Simulation summary

At the r²SCAN+rVV10 level, a (10-1)-oriented surface of lead hexaselenohypodiphosphate (P21/c) shows a specific surface energy of 0.34 J/m².

At the r2SCAN level, a (010)-oriented surface of strontium thiogallate (Fddd) (S-terminated, with 2 Sr beneath, from the bulk band edges) shows a surface ionization potential of 5.31 eV.

According to r2SCAN, copper(II) orthovanadate (P21/c) (temperature: 300 K) has a phonon frequency at 50% of cumulative κ_lat (grain size 100 nm) of 72 cm^-1 and a phonon frequency at 90% of cumulative κ_lat (grain size 100 nm) of 228 cm^-1.

According to r²SCAN+rVV10, Ca6As2PCl3 (C2/m) has a NN Ca–P separation of 2.81 angstrom, a NN Ca–As separation of 2.86 angstrom and a NN Ca–Cl separation of 3.04 angstrom.

According to r²SCAN+SOC, n-type carriers in Mg5Pd10Si16 (F-43m) (remark: The undoped crystal's own electrons and holes change the coefficient by 10 μV/K or more up to 10²¹ per cm³ at 300 K, up to 10²¹ at 600 K and up to 10²¹ at 900 K, and the second set's often at heavier doping and lower temperature too. Those values hang on the overlap, and on giving electrons and holes the same relaxation time. HSE06 gives these bands no gap) has a (PF/τ)_max (300 K) of 19 ×10¹⁰ W/(m K² s), a (PF/τ)_max (600 K) of 14 ×10¹⁰ W/(m K² s) and a (PF/τ)_max (900 K) of 10 ×10¹⁰ W/(m K² s).

According to r2SCAN, Sc6Co2Ge (Immm) has an interstitial electron count per f.u. of 0.39.

According to r2SCAN, ordered Mg0.4Zn0.6S0.4Te0.6 (R3m) (-3% uniaxial deformation along [1-100]) has a hole effective mass (harmonic mean over directions) of 0.325 mₑ, a strain energy of 4.770 meV atom⁻¹ and a tension-positive uniaxial stress of -1.867 GPa.

At the r²SCAN+U level, V2Si2O7 (Fd-3m) (at 300 K) shows a percentage ratio of third-order to harmonic forces under classical thermal sampling of 10, a percentage share of four-phonon interactions in the scattering of heat-conducting phonons of 11 and a percent of lattice heat conduction due to interband phonon tunneling of 29.

At the r2SCAN level, Na3Y3TcO8 (R-3m) shows an E_form of -2.77 eV per atom.

According to r²SCAN+rVV10 with HSE06 band edges, Zn vacancy in HgZn2Se3 (Cc) (site 4a at 0.0 0.25 0.51, in the growth that favours it most) has a formation energy in the +2 charge state with the Fermi level at the valence band maximum of 1.51 eV, a formation energy in the +1 charge state with the Fermi level at the valence band maximum of 2.49 eV, a formation energy in the 0 charge state with the Fermi level at the valence band maximum of 1.76 eV and a formation energy in the -2 charge state with the Fermi level at the valence band maximum of 2.56 eV.

At the r²SCAN with HSE06 band edges level, a Li substitutional on Zn in ordered Mg0.75Zn0.25S (P-43m) shows a (0/−) level relative to the valence band maximum of 1.07 eV and a (0/−) level's depth below the conduction band minimum of 3.03 eV.

At the r²SCAN+U shifted to the HSE06 gap level, MgMnGe2O6 (C2/c) shows a threshold energy for direct absorption of 1 per micrometer of 4.15 eV, a computed energy difference ΔE (absorption onset minus band gap) of 1.10 eV, a threshold energy for direct absorption of 10 per micrometer of 5.28 eV, a 589 nm absorption coefficient due to k-conserving transitions of 0.00 per μm and a photovoltaic efficiency limit of a 0.5 μm film from direct optical transitions of 0.5 %.

According to PBEsol, ordered Rb0.5K0.5ZnF3 (Fm-3m) has a conduction-band effective mass of 0.43 mₑ.

At the r2SCAN level, Mg3CoAl3Ge2 (P-62m) shows a computed bandgap energy of 0.00 eV.

According to HSE06, MgFeCr4O8 (Cm) has a magnitude of the largest Fe magnetic moment within atomic spheres of 3.32 μ_B and a magnitude of the largest Cr magnetic moment within atomic spheres of 2.47 μ_B.

According to r²SCAN+rVV10, RbHfH2Cl8 (P-1) has a distance to the convex hull of 92 meV atom⁻¹, a cohesive energy of the solid of 3.36 eV per atom, a density of 2.76 g cm⁻³ and an E_form (SOC) of -1.473 eV per atom.